First-principles data

Compound  Symmetry  Method  Remark  Result
RaBe2As2  I4/mmm  r²SCAN  -  unit cell volume (Z = 2) 207.3 Å³; volume per atom 20.73 Å³
Rb2HfBr6  P63mc  r2SCAN+rVV10  -  unit cell volume 587.3 Å³; number of formula units Z 2
HfNbO4  Pc  SevenNet-l3i5 (machine-learned potential)  -  volume of the conventional unit cell (Z = 2) 134.0 Å³
TlBi2Cl7  P-1  r2SCAN+rVV10  -  unit cell volume (20 atoms) 569.8 Å³; volume per atom 28.49 Å³
C7H15NO3  P21  r2SCAN+rVV10  -  volume of the unit cell (Z = 2) 391.0 Å³
AgCu2PTe4  Fmm2  PET-OMat-S (machine-learned potential)  -  unit cell volume (32 atoms) 886.0 Å³; volume per atom 27.69 Å³
Cd3Se2Te  P3m1  PET-OMAD-S (machine-learned potential)  -  volume of the unit cell (12 atoms) 361.4 Å³; volume per atom 30.12 Å³
Fe5Ir3  Cmmm  r²SCAN  -  unit cell volume 211.2 Å³; number of formula units Z 2
Ba6PSe2Cl3  C2/m  r2SCAN+rVV10  -  unit-cell volume 809.0 Å³; number of formula units Z 2; volume per atom 33.71 Å³
LaCoGe  P4/nmm  PBEsol  -  cell volume V 119.0 Å³; number of atoms in the cell 6
MgCdZnSe3  Imm2  PBEsol  -  conventional cell volume (Z = 2) 306.1 Å³
Sr2Cu3O2(BO3)2  C2/m  r²SCAN  -  unit cell volume 415.5 Å³; number of formula units Z 2
Fe5O8  C2/m  r2SCAN+U  -  unit-cell volume 285.2 Å³; number of atoms in the cell 26
LaTaO4  P-4m2  SevenNet-l3i5+D3(BJ) (machine-learned potential)  doubtful  unit cell volume 67.60 Å³; number of atoms in the cell 6
TiP2  C2/m  r²SCAN  -  volume of the unit cell (12 atoms) 185.6 Å³; volume per atom 15.47 Å³
HgSbTe2  Amm2  r²SCAN  -  unit-cell volume 240.3 Å³; number of formula units Z 2
alpha-Sn  -  PBEsol  -  cell volume V (8 atoms) 279.8 Å³
BGaAlP3  Imm2  PBEsol  -  conventional cell volume (Z = 2) 205.4 Å³; volume per atom 17.12 Å³
HfZrTiTeS5  P1  rVV10  -  unit cell volume 213.9 Å³; number of formula units Z 1
CaThV2O8  I-4  PBEsol  -  unit cell volume 1492 Å³; number of atoms in the cell 120
Ta2VGe6  C222  HSE06  -  unit cell volume (18 atoms) 277.5 Å³
ZnSnSbP  Cc  r²SCAN  -  volume of the conventional unit cell 426.9 Å³; number of atoms in the cell 16
K2SrOsO6  Fm-3m  r²SCAN  -  cell volume (Z = 4) 626.3 Å³
SiC  P-6m2  GFN1-xTB (tight binding)  -  cell volume 19.55 Å³; number of formula units Z 1
Ba2CoTiO6  C2/m  r2SCAN+U  -  unit-cell volume (Z = 4) 533.2 Å³; volume per atom 13.33 Å³
Hf6RhPb2  P-62m  r²SCAN  -  volume of the unit cell 193.8 Å³; number of formula units Z 1; volume per atom 21.54 Å³
ordered TiPtSi0.5Ge0.5  P-4m2  PBEsol  -  volume of the unit cell (6 atoms) 101.6 Å³
Ir4P4Te3S  R3  MACE-MPA-0 (machine-learned potential)  -  unit cell volume (hexagonal axes) 654.0 Å³; number of formula units Z 3
rhombohedral Sb2Te3  R-3m  PET-OMat (a learned potential that was trained on PBE), at its own relaxed structure and not DFT's  -  unit cell volume (hexagonal axes) 543.8 Å³; number of atoms in the cell 15; volume per atom 36.25 Å³
NiFe2O4  C2/m  r2SCAN+U  -  volume of the unit cell (Z = 10) 725.9 Å³
Sr2Ni2CoFeN4  P-1  r²SCAN  -  unit cell volume 304.8 Å³; number of atoms in the cell 20; volume per atom 15.24 Å³
Ba2OTe  P4/nmm  r2SCAN+rVV10  -  unit cell volume (Z = 2) 253.6 Å³